Simulation summary

Formula; Space group; System; Theory; Remark; Result
Hf4ZrRu5; P4/mmm; -; r2SCAN meta-GGA; -; "energy above hull 1 meV/atom; cohesive energy 7.10 eV/atom; states at Fermi level 0.18 per eV per atom; unenhanced Sommerfeld coefficient 4.3 mJ/(mol K²); density 12.85 g/cm³; formation energy with spin-orbit coupling -0.841 eV/atom"
Sc2CoNiC; P4/mmm; -; r2SCAN meta-GGA; -; "energy above hull 130 meV/atom; cohesive energy 5.36 eV/atom; states at Fermi level 0.53 per eV per atom; unenhanced Sommerfeld coefficient 6.20 mJ/(mol K²); density 5.06 g/cm³"
non-crystalline ITZO (Zn:Sn:In = 43:37:20); -; -; r2SCAN+rVV10; a learned potential made the glass; "vibrational entropy at 300 K 2.60 k_B per atom; zero-point energy 62.8 meV/atom"
Co2Al5; P63/mmc; -; r2SCAN meta-GGA; -; "isochoric heat capacity (50 K) 14.7 J/(mol K); isochoric heat capacity (100 K) 65.8 J/(mol K); isochoric heat capacity (200 K) 128.1 J/(mol K); isochoric heat capacity (298 K) 150.5 J/(mol K); isochoric heat capacity (600 K) 168.0 J/(mol K); isochoric heat capacity (1000 K) 172.2 J/(mol K)"
non-crystalline Si0.535N0.465:H (14 at.% H, ρ = 2.864 g/cm³); -; -; r2SCAN+rVV10; a learned potential made the glass; "vibrational entropy at 300 K 1.26 k_B per atom; zero-point energy 121 meV/atom"
Zr3NbS8; R-3m; -; r2SCAN+rVV10; -; "energy above hull 53 meV/atom; cohesive energy 5.71 eV/atom; states at Fermi level 0.24 per eV per atom; unenhanced Sommerfeld coefficient 6.8 mJ/(mol K²); density 3.85 g/cm³"
Zr2N2O; I4/mmm; -; r2SCAN meta-GGA; -; "lowest optical phonon at the zone centre (negative if imaginary) 168.3 cm⁻¹; mean Grüneisen parameter at 300 K 0.199; heat capacity at constant pressure at 300 K 93.00 J/(mol K); entropy at 298.15 K 93.40 J/(mol K)"
non-crystalline Ge-Te-As-Sn (31 at.% Te, 20 at.% As and 8 at.% Sn, balance Ge); -; -; r2SCAN+rVV10; a learned potential made the glass; "vibrational entropy at 300 K 5.11 k_B per atom; zero-point energy 23.9 meV/atom"
SnNi3N; Pm-3m; biaxially strained by +3% in the (111) plane, cell otherwise fixed; PBEsol+DMFT; -; electronic heat capacity coefficient γ 13.365 mJ/(mol K²)
Tl-2234 (Tl-2234) (Tl2Ba2Ca3Cu4O12); -; -; r2SCAN meta-GGA; -; "energy above hull 5 meV/atom; cohesive energy 4.60 eV/atom; states at Fermi level 0.09 per eV per atom; unenhanced Sommerfeld coefficient 4.8 mJ/(mol K²); density 6.60 g/cm³; formation energy with spin-orbit coupling -1.806 eV/atom"
BaSr3Pt8; R3m; -; r2SCAN meta-GGA; -; "energy above hull 6 meV/atom; cohesive energy 5.33 eV/atom; states at Fermi level 0.58 per eV per atom; unenhanced Sommerfeld coefficient 16.3 mJ/(mol K²); density 13.39 g/cm³; formation energy with spin-orbit coupling -0.881 eV/atom"
In4ScY3; P4/mmm; -; r2SCAN meta-GGA; -; "energy above hull 27 meV/atom; cohesive energy 3.83 eV/atom; states at Fermi level 0.51 per eV per atom; unenhanced Sommerfeld coefficient 9.52 mJ/(mol K²); density 6.30 g/cm³"